1. Gd8IrTa7O32 in C2: DFT (r2SCAN) cell volume 1213 Å³, number of atoms in the cell 96, volume per atom 12.64 Å³
2. Ru2RhAg in P3m1: PET-OMat-S (machine-learned potential) cell volume 59.13 Å³, number of formula units Z 1
3. Ce2Ir12Ge7 in P-6: DFT (r2SCAN) cell volume 337.9 Å³, number of atoms in the cell 21
4. lanthanum zinc titanate in R-3: DFT (LDA) cell volume (hexagonal axes) 355.5 Å³, number of formula units Z 3
5. HfAgCuAl in F-43m: PET-OMat-S (machine-learned potential) cell volume (16 atoms) 264.2 Å³
6. Ge4SSeTe2 in R3m: HISS cell volume (hexagonal axes) 600.5 Å³, number of atoms in the cell 24, volume per atom 25.02 Å³
7. Ga2Al4N3As3 in P3m1: DFT (r2SCAN) cell volume 194.5 Å³, number of formula units Z 1
8. Hf4CuN2S in P-6m2: optB88-vdW cell volume (8 atoms) 117.4 Å³
9. ZrAu2 in I4/mmm: SevenNet-l3i5 (machine-learned potential) cell volume (6 atoms) 115.8 Å³, volume per atom 19.30 Å³
10. TlGa2Al3As6 in P3m1: HISS cell volume 283.5 Å³, number of formula units Z 1
11. CsRbSe2 in P-62m: r²SCAN+rVV10 cell volume (12 atoms) 493.0 Å³, volume per atom 41.08 Å³
12. GaNbO4 in F-43m: hybrid DFT (HSE06) cell volume (Z = 4) 595.0 Å³
13. La2FeAlO6 in P4/mmm: PET-OMat-S (machine-learned potential) cell volume 113.2 Å³, number of formula units Z 1
14. V4Co5Sb5 in I-4: PET-OMat-S (machine-learned potential) cell volume (28 atoms) 477.6 Å³, volume per atom 17.06 Å³
15. ScAlN2 in C2/m: PET-OMAD-S (machine-learned potential) cell volume 183.2 Å³, number of formula units Z 4
16. Ge2SeTe in Cm: DFT-PBEsol cell volume 191.8 Å³, number of atoms in the cell 8, volume per atom 23.98 Å³